First-principles data

Crystal	Space group	Theory	Result
Ta-Ni-Sn compound Ta6NiSn2	No. 189	r2SCAN meta-GGA	average Ta Bader charge 0.61 e; average Ni Bader charge -1.51 e; average Sn Bader charge -1.08 e
EuSO4	Pnma	r2SCAN meta-GGA	average Eu Bader charge 1.71 e; average S Bader charge 4.08 e; average O Bader charge -1.45 e
Y3Ni4In2	C2/m	r2SCAN meta-GGA	average Y Bader charge 1.59 e; average Ni Bader charge -0.99 e; average In Bader charge -0.42 e
Ca-In compound CaIn	No. 65	r2SCAN meta-GGA	average Ca Bader charge 1.30 e; average In Bader charge -1.30 e
tantalum rhodium boride (TaRhB2)	No. 62	r2SCAN meta-GGA	average Ta Bader charge 1.63 e; average Rh Bader charge -0.54 e; average B Bader charge -0.55 e
Ta-Nb-Al compound TaNb6Al	No. 200	r2SCAN meta-GGA	average Ta Bader charge -0.45 e; average Nb Bader charge 0.14 e; average Al Bader charge -0.41 e
lithium nickel cobalt oxide (Li4Ni5Co3O16)	No. 8	r²SCAN+U	average Li Bader charge 0.89 e; average Ni Bader charge 1.49 e; average Co Bader charge 1.67 e; average O Bader charge -1.00 e
Rh2PtIn3	P-3m1	r2SCAN meta-GGA	average Rh Bader charge -0.65 e; average Pt Bader charge -1.01 e; average In Bader charge 0.77 e